r²SCAN gives Mg2Cu (Fddd) a density of 3.50 g/cm³, an energy above competing phases of -32 meV/atom, a cohesive energy of 2.53 eV/atom and a states at Fermi level of 0.28 per eV per atom.
vdW-DF3-opt2 gives Na2AgAlP2 (Ibam) a density of 3.46 g/cm³ and an energy above competing phases of -5 meV/atom.
PBE+D3 gives Hg3Zn3S5Se (P3m1) a hole mass (harmonic mean over directions) of 0.181 m_e.
r²SCAN gives Ca2Fe3O8 (P-1) a largest atomic moment of 2.91 μB and a lead of parallel spins over the best other order of -92 meV per magnetic atom.
r²SCAN+U gives NiPdO3 (R-3) a calculated least direct gap of 1.85 eV.
r²SCAN predicts that CaZn2Al2 (I4/mmm) has a phonon-limited resistivity at 300 K along the best direction in r2SCAN of 7.88 μΩ cm, a ratio of the highest to the lowest resistivity by direction in r2SCAN of 1.31, a phonon-limited resistivity at 77 K by Ziman's formula in r2SCAN of 1.12 μΩ cm, a rise of the phonon-limited resistivity with temperature at 300 K in r2SCAN of 0.377 % per K, a Drude lifetime of the electrons at 300 K in r2SCAN of 14.1 fs and a plasma energy in r2SCAN of 6.37 eV.
r²SCAN+rVV10 gives Sc2CI2 (R-3m) an exfoliation energy of 17.6 meV/Å².
r²SCAN gives Na2MgGeO4 (Pc) a static dielectric constant of 5.4.